PET-OMat-S+D3(BJ) (machine-learned potential) predicts that AlGa2N3 (#146) has a volume of the unit cell (hexagonal axes) of 400.8 Å³, a number of atoms in the cell of 36 and a volume per atom of 11.13 Å³.

HSE06+D3 gives LuOCl (#59) a unit cell volume (Z = 2) of 121.1 Å³.

PBE+D3(BJ) predicts that InSb3Se3Te3 (#160) has a unit cell volume (hexagonal axes) of 852.4 Å³ and a number of atoms in the cell of 30.

r2SCAN meta-GGA gives InAu4Ba2Ge3 (#115) a volume of the conventional unit cell of 235.5 Å³ and a number of formula units Z of 1.

r2SCAN+rVV10 gives GaY3Te2 (#71) a volume of the conventional unit cell of 336.5 Å³ and a number of atoms in the cell of 12.

DFT (PBEsol) gives HfInN2 (P4/nmm) a unit cell volume (Z = 2) of 96.70 Å³.

DFT (PBE) predicts that AlAg3Cu2 (#10) has a unit-cell volume of 92.32 Å³ and a number of atoms in the cell of 6.

r2SCAN meta-GGA predicts that H10B2N2 (#7) has a cell volume (28 atoms) of 210.8 Å³.

MACE-MPA-0 (machine-learned potential) gives AuPtRh2Mg4 (#166) a cell volume V (hexagonal axes, Z = 3) of 380.2 Å³ and a volume per atom of 15.84 Å³.

DFT (PBEsol) predicts that Ga7Fe5 (#107) has a unit cell volume (Z = 2) of 350.3 Å³.

MACE-MPA-0+D3(BJ) (machine-learned potential) predicts that HfZrBr4Cl4 (P2) has a unit cell volume of 301.1 Å³ and a number of formula units Z of 1.

DFT (PBEsol) gives BaSrSnS4 (P21/m) a volume of the unit cell (14 atoms) of 384.6 Å³ and a volume per atom of 27.47 Å³.

DFT (PBEsol) gives ZnCdSSe (#6) a unit cell volume (8 atoms) of 187.7 Å³ and a volume per atom of 23.46 Å³.

r2SCAN meta-GGA predicts that Sn3Nb12Sb (#202) has a unit-cell volume (Z = 4) of 1190 Å³ and a volume per atom of 18.59 Å³.

PET-OMat-S (machine-learned potential) predicts that NaCl-type SnAs has a unit cell volume (Z = 4) of 194.8 Å³.

r2SCAN meta-GGA predicts that SrRhIrP2 (P3221) has a volume of the unit cell of 277.3 Å³, a number of atoms in the cell of 15 and a volume per atom of 18.49 Å³.